First-principles data

Formula, Space group, Case, Functional, Color coordinate a*, b*, Chroma in the L*a*b* color space, Planar-surface αs [%], Daylight transmittance at a film thickness of 10 nm [%], Hyperbolic bandwidth [eV]
cubic SnLiSb, F-43m, "wavelength: 250, thickness: 10", DFT (PBEsol), 0.00, 2, 2, 10, 25, 0.00